Computed values

r²SCAN gives Co$_{2}$Pt$_{3}$Ti$_{4}$ (P$\bar{3}$m1, #164) a resistivity times mean free path along worst axis of 36.3 ×10⁻¹⁶ Ω m² and a spin polarisation of current of 34 %.

r²SCAN gives BaMgScSn$_{2}$ (I$\bar{4}$m2, #119) a resistivity times mean free path along worst axis of 45.4 ×10⁻¹⁶ Ω m² and a spin polarisation of current of 13 %.

r²SCAN predicts that Au$_{3}$Ba$_{2}$Ge$_{4}$Zn (P$\bar{4}$m2, #115) has a resistivity times mean free path along worst axis of 43.6 ×10⁻¹⁶ Ω m².

r²SCAN predicts that Dy$_{3}$Ru$_{4}$Si$_{12}$ (Cmce, #64) has a resistivity times mean free path along worst axis of 50.8 ×10⁻¹⁶ Ω m².

r²SCAN gives Ca$_{3}$Ni$_{2}$Sn$_{7}$ (Cmmm, #65) a resistivity times mean free path along worst axis of 34.4 ×10⁻¹⁶ Ω m².

r2SCAN+rVV10 gives La$_{6}$PtS$_{2}$Se$_{3}$ (C2/m, #12) a resistivity times mean free path along worst axis of 64.8 ×10⁻¹⁶ Ω m².

r2SCAN+rVV10 predicts that CuSbTe$_{3}$ (P2$_{1}$/m, #11) has a resistivity times mean free path along worst axis of 83.8 ×10⁻¹⁶ Ω m².

r²SCAN gives Au$_{4}$Ba$_{3}$Cu$_{2}$ (C2/m, #12) a resistivity times mean free path along worst axis of 36.8 ×10⁻¹⁶ Ω m².

r²SCAN gives As$_{4}$NiPd$_{3}$Ti$_{2}$Zr (Pm, #6) a resistivity times mean free path along worst axis of 260 ×10⁻¹⁶ Ω m².

r2SCAN+rVV10 predicts that CuSnTe2 (P2/m) has a resistivity times mean free path along worst axis of 60.5 ×10⁻¹⁶ Ω m².

r²SCAN gives C$_{3}$InY$_{3}$ (Pmma, #51) a resistivity times mean free path along worst axis of 45.7 ×10⁻¹⁶ Ω m².

r²SCAN predicts that CuIn$_{6}$La (P4/mmm, #123) has a resistivity times mean free path along worst axis of 32.7 ×10⁻¹⁶ Ω m².

r²SCAN predicts that Hf3Zr3FeGa2 (P-62m) has a resistivity times mean free path along worst axis of 32.7 ×10⁻¹⁶ Ω m².

r²SCAN predicts that the calcium iridium gold carbide Ca2IrAuC (P4/mmm, tetragonal) has a resistivity times mean free path along worst axis of 53.8 ×10⁻¹⁶ Ω m².

r²SCAN predicts that GaZn$_{2}$Zr (P4/mmm, #123) has a resistivity times mean free path along worst axis of 18.6 ×10⁻¹⁶ Ω m².

r2SCAN+U+rVV10 gives I$_{8}$Mn$_{3}$Na (R$\bar{3}$m, #166) a resistivity times mean free path along worst axis of 79.1 ×10⁻¹⁶ Ω m² and a spin polarisation of current of 100 %.

r2SCAN+U predicts that CaMnO$_{6}$Sb (P$\bar{3}$1c, #163) has a resistivity times mean free path along worst axis of 75.8 ×10⁻¹⁶ Ω m² and a spin polarisation of current of 100 %.

r²SCAN gives MnTa$_{2}$Te$_{4}$ (C2/m, #12) a resistivity times mean free path along worst axis of 125 ×10⁻¹⁶ Ω m².

r²SCAN gives CaRh3Si2 (P6/mmm) a resistivity times mean free path along worst axis of 32.0 ×10⁻¹⁶ Ω m².

r²SCAN gives Cr2Mn4Ga3N3 (C2/c) a resistivity times mean free path along worst axis of 48.6 ×10⁻¹⁶ Ω m².

r2SCAN+rVV10 gives As$_{2}$P$_{3}$STh$_{6}$ (C2/m, #12) a resistivity times mean free path along worst axis of 20.1 ×10⁻¹⁶ Ω m².

r²SCAN predicts that Rh$_{2}$Sm$_{3}$ (R$\bar{3}$, #148) has a resistivity times mean free path along worst axis of 35.8 ×10⁻¹⁶ Ω m².

r²SCAN gives MgNi$_{2}$Ti (P4/mmm, #123) a resistivity times mean free path along worst axis of 8.57 ×10⁻¹⁶ Ω m².

r²SCAN predicts that Mo$_{2}$SbSe$_{2}$ (P2$_{1}$/m, #11) has a resistivity times mean free path along worst axis of 97.6 ×10⁻¹⁶ Ω m².

r²SCAN gives Cr6C2N (P-31m) a resistivity times mean free path along worst axis of 23.7 ×10⁻¹⁶ Ω m².

r2SCAN+rVV10 gives In$_{2}$La$_{5}$Se$_{2}$ (Cmce, #64) a resistivity times mean free path along worst axis of 37.2 ×10⁻¹⁶ Ω m².

r²SCAN gives B$_{2}$FeIr$_{5}$Sc$_{2}$ (P4/mbm, #127) a resistivity times mean free path along worst axis of 50.9 ×10⁻¹⁶ Ω m² and a spin polarisation of current of 36 %.

r²SCAN gives Ti3Ni7 (C2/m) a resistivity times mean free path along worst axis of 63.5 ×10⁻¹⁶ Ω m².

r²SCAN predicts that BaRu2Sn2B (P4/mmm) has a resistivity times mean free path along worst axis of 27.8 ×10⁻¹⁶ Ω m².

r²SCAN predicts that Mg2CuSi2 (C2/m) has a resistivity times mean free path along worst axis of 29.6 ×10⁻¹⁶ Ω m².

r²SCAN predicts that La2Cu3AlGe4 (P-4m2) has a resistivity times mean free path along worst axis of 104 ×10⁻¹⁶ Ω m².

r²SCAN gives Au$_{6}$InMn (P4/mmm, #123) a resistivity times mean free path along worst axis of 13.1 ×10⁻¹⁶ Ω m².